Formula & Symmetry & Functional & Result \\
\hline
C2HgN2Te2 & Cmce & rev-vdW-DF2 & cell volume (28 atoms) 678.6 Å³; volume per atom 24.24 Å³ \\
B1 RbCl & - & PBE+D3(BJ) & cell volume 285.9 Å³; number of formula units Z 4 \\
BaSrO2 & P-6m2 & r2SCAN meta-GGA & cell volume 74.91 Å³; number of atoms in the cell 4 \\
Cr₆PdRh & Pm3̄ & MS1 & cell volume 96.85 Å³; number of formula units Z 1; volume per atom 12.11 Å³ \\